First-principles data

orthorhombic rubidium lead bromide in Pnma, No. 62
functional: DD-r2SCANH with spin-orbit coupling
theoretical band gap: 4.09 eV

LaScMgZn in P4mm
functional: r2SCAN
average volume per atom: 24.7 Å³/atom

monoclinic Ba2Pt2InSn3 in Cm, No. 8
functional: r2SCAN
remark: metallic, and in good metals electrons carry most of the heat
Pugh's ratio B/G: 2.36
speed of longitudinal sound waves: 3.23 km/s
transverse elastic wave velocity vt: 1.68 km/s
Debye-averaged speed of sound: 1.88 km/s
Debye temperature θD: 186 K
κ_min: 0.40 W/(m K)

monoclinic CaMgIn2I6 in Pm, No. 6
functional: r2SCAN+rVV10
E_f: -1.32 eV atom⁻¹

hexagonal Na2Cd2GeSn in P-6m2, No. 187
functional: HSE06
average DOS within approximately ±0.2 eV of the Fermi level: 0.222 states/eV per atom

tetragonal ZrSeS in P-4m2, No. 115, +1% uniaxial strain along [100]
functional: SCAN0
theoretical band gap: 1.57 eV
measured: ZrSeS (P-3m1): band gap = 1.46 eV (single crystal, n-type, approximate)

La0.5Bi0.5AlO3/NaSbO3 on LaAlO3(001)
functional: a dielectric-dependent hybrid+SOC
remark: this method failed a lab check: barrier for electrons
conduction band offset Ec(NaSbO3) − Ec(La0.5Bi0.5AlO3): -1.34 eV

orthorhombic Pt2HfSi in Cmcm, No. 63
functional: r2SCAN
Drude plasma energy ħΩ_p: 3.67 eV
√⟨v_F²⟩: 4.86 ×10⁵ m/s
ρ·λ: 18.7 ×10⁻¹⁶ Ω m²
minimum plasma frequency: 2.53 eV
ħω_p (max): 4.46 eV
best-axis ρλ: 12.6 ×10⁻¹⁶ Ω m²

monoclinic Rb4ThMo4O16 in C2/c, No. 15, N substitutional on O, site 8f at 0.06 0.44 0.37
functional: DD-RSH-CAM
remark: further charges may be stable
triple donor level (2+/3+) above Ev: 1.43 eV
triple donor level (2+/3+) below Ec: 5.82 eV
double donor level (1+/2+) above Ev: 2.83 eV
double donor level (1+/2+) below Ec: 4.42 eV
transition level (1−/1+) above Ev: 3.59 eV
transition level (1−/1+) below Ec: 3.66 eV

tetragonal MgCoGe in P4/nmm, No. 129
functional: r2SCAN
first-neighbor distance r(Co–Ge): 2.37 angstrom
first-neighbor distance r(Mg–Co): 2.74 angstrom

LaAu5 in P6/mmm, Zn substituting for Au (6-fold site), 3.33% Zn
functional: r2SCAN
average DOS within approximately ±0.4 eV of the Fermi level: 0.529 states/eV per atom

monoclinic rubidium ozonide in P21/c, No. 14, (001)-oriented surface, 3.7 Å film
functional: EV93
CBM depth below vacuum: 3.34 eV

tetragonal Zr3SiO8 in I-42m, No. 121, (112)-oriented surface, terminated by 3 O over O and Zr3Si, from the bulk band edges
functional: r2SCAN
CBM depth below vacuum: 3.87 eV

monoclinic Sr3EuZr4O12 in Pm, No. 6
functional: r2SCAN
energy offset ΔE to the next same-spin valence band: 0.00 eV

orthorhombic copper molybdate in Cmcm, No. 63
functional: r2SCAN
density ρ: 4.85 g/cc
ΔE vs. competing phases: 44 meV/atom
cohesive energy per atom: 5.09 eV atom⁻¹

monoclinic Sr2InWO6 in P21/c, No. 14
functional: r2SCAN+U
maximum phonon wavenumber: 804 cm⁻¹
mean phonon frequency: 302 cm⁻¹
Debye temperature θD from the average phonon frequency: 580 K
largest gap in the vibrational density of states (VDOS): 61 cm⁻¹
zero-point energy (ZPE): 56.3 meV/atom
specific heat capacity at constant volume cV (T = 298 K): 0.357 J/(g K)

tetragonal Sc2GaSn3 in I41/amd, No. 141
functional: r2SCAN
D(EF) with spin-orbit interaction: 0.44 per eV per atom

rhombohedral Li4TaNb3O12 in R3, No. 146, W substitutional on Ta
functional: DD-RSH-CAM
full width at half maximum of the emission band at 300 K for hole capture at charge 0: 0.79 eV

triclinic C8H9N3O2S2 in P-1, No. 2
functional: r2SCAN+SOC
SOC-induced valence-band spin splitting: 0.00 meV
coefficient α of the SOC-induced valence-band spin splitting: 0.00 eV Å
spin splitting of the conduction band: 0.00 meV
conduction-band spin-splitting coefficient α: 0.00 eV Å

trigonal TaWMo2S8 in P3m1, No. 156
functional: PBEsol
remark: doubtful: it includes the strain energy of another functional's geometry
E_f: -1.03 eV atom⁻¹

cubic ordered Hf0.5Zr0.5Co2 in F-43m, No. 216
functional: r2SCAN
elastic modulus c11: 264 GPa
elastic modulus c12: 130 GPa
elastic modulus c44: 96.1 GPa

triclinic Cu13Si2 in P-1, No. 2
functional: r2SCAN+rVV10
bulk modulus B: 170 GPa

orthorhombic Cd2SnSe2S2 in Fmm2, No. 42
functional: PBEsol
min. optical phonon freq. at Γ (imag. as negative): 54.00 cm⁻¹

orthorhombic CH5N5O in Fdd2, No. 43
functional: r2SCAN+rVV10
density-of-states mass of conduction electrons: 9.2 m0
effective conduction band density of states (300 K): 7e+20 per cm³
energy difference between the first and second conduction bands: 0.00 eV
effective mass of holes: 6.1 m0
mdh*: 8.9 m0
effective DOS Nv (T = 300 K): 6.6e+20 per cm³